DFT results

r2SCAN predicts that a (010)-oriented surface of KCu<sub>2</sub>NbS<sub>4</sub> (potassium copper niobium sulfide) (Ama2) has a surface ionisation energy of 4.76 eV.
r2SCAN gives a (001)-oriented surface of Ba<sub>4</sub>PtTi<sub>2</sub>O<sub>10</sub> (barium platinum titanium oxide) (Cmce) (a half-occupied layer of O termination above TiO<sub>2</sub>, from the bulk band edges) a surface ionisation energy of 5.35 eV.